Calculated properties

compound  space group  theory  result  expt.
Ca2RuH6  Fm-3m, cubic  r2SCAN  density 3.35 g/cm³; energy above competing phases -265 meV/atom; cohesive energy 3.43 eV/atom  density 3.32 g/cm³ (fluorite-type metal lattice)
Na3NiH5  P4/nmm  PBE  density 2.16 g/cm³; energy above competing phases 11 meV/atom; cohesive energy 2.31 eV/atom  -
sodium thioarsenate  Pmn2_1, orthorhombic  PBEsol  density 2.40 g/cm³  -
cobalt(II) chromate  Cmcm, orthorhombic  r2SCAN  density 4.17 g/cm³; energy above competing phases 18 meV/atom; cohesive energy 4.91 eV/atom  CoCrO4 (phase not stated): density 4 g/cm³ (298 K)
TlW6Br9Cl4  Imm2, orthorhombic  r2SCAN+rVV10  density 6.43 g/cm³; energy above competing phases 33 meV/atom; cohesive energy 4.25 eV/atom  -
LiV4O4F  I4/mmm  r2SCAN  density 5.02 g/cm³; cohesive energy 5.60 eV/atom  -
CsRb2LuTa2O8  P-3m1, trigonal  r2SCAN  density 6.03 g/cm³; energy above competing phases 17 meV/atom; cohesive energy 6.10 eV/atom  -
LiTcN2  P6_3/mmc, hexagonal  r2SCAN  density 6.12 g/cm³; energy above competing phases -175 meV/atom; cohesive energy 4.94 eV/atom  -
Li2MnWO6  R3, rhombohedral  r2SCAN  density 6.14 g/cm³; energy above competing phases 51 meV/atom; cohesive energy 5.39 eV/atom  -
LuCrF5  P4/m, tetragonal  r2SCAN+U  density 3.86 g/cm³; energy above competing phases 102 meV/atom  -
BaV2As2  I4/mmm, tetragonal  PBEsol  density 6.35 g/cm³; states at Fermi level 0.67 per eV per atom  -
Th2NiC2  I4/mmm, tetragonal  r2SCAN  density 10.40 g/cm³; energy above competing phases -60 meV/atom; cohesive energy 6.82 eV/atom; states at Fermi level 0.26 per eV per atom  -
TlMgBr3  Pnma  r2SCAN+rVV10  density 5.53 g/cm³; energy above competing phases -15 meV/atom; cohesive energy 3.15 eV/atom  -
TlCuIn2Se4  R3m, rhombohedral  r2SCAN  density 6.80 g/cm³; cohesive energy 3.16 eV/atom  -
Li2Cu2In  P4_12_12, tetragonal  r2SCAN  density 6.01 g/cm³; energy above competing phases 152 meV/atom; cohesive energy 2.73 eV/atom; states at Fermi level 0.38 per eV per atom  -
LaPt2Ge2  P4/nmm  r2SCAN  density 11.50 g/cm³; cohesive energy 5.64 eV/atom; states at Fermi level 0.531 per eV per atom  -
BaMoO3(SeO3)  P2_1/c, monoclinic  r2SCAN+rVV10  density 5.18 g/cm³; energy above competing phases -13 meV/atom; cohesive energy 5.26 eV/atom  -
KTlBr2  P4/mmm, tetragonal  LDA  density 5.96 g/cm³  -
rubidium cadmium chloride  Pnma, orthorhombic  PBE  density 3.47 g/cm³; energy above competing phases -17 meV/atom; cohesive energy 2.67 eV/atom  -
Mo2IrB6  Cmcm, orthorhombic  PBE  density 8.83 g/cm³; energy above competing phases -14 meV/atom; cohesive energy 6.74 eV/atom; states at Fermi level 0.22 per eV per atom  -
NaTcAs  P4/nmm, tetragonal  r2SCAN  density 5.66 g/cm³; energy above competing phases 25 meV/atom; cohesive energy 3.77 eV/atom; states at Fermi level 0.36 per eV per atom  -
hexagonal diamond tin  P6_3/mmc, hexagonal  r2SCAN  density 5.577 g/cm³; mean distance to the nearest neighbour 2.839 Å; lattice constant a 4.628 Å; lattice constant c 7.622 Å; mean distance from the Sn site to its 4 nearest neighbours 2.842 Å  Sn (white tin (tetragonal), I41/amd): density 7.31 g/cm³
Ta10W6PdSe2  I4/mmm, tetragonal  r2SCAN  density 15.81 g/cm³; energy above competing phases 43 meV/atom; cohesive energy 7.41 eV/atom; states at Fermi level 0.57 per eV per atom  -
BaCa(CO3)2  P21/m  r2SCAN  density 3.70 g/cm³; energy above competing phases -3 meV/atom; cohesive energy 6.08 eV/atom  density 3.66 g/cm³ (barytocalcite)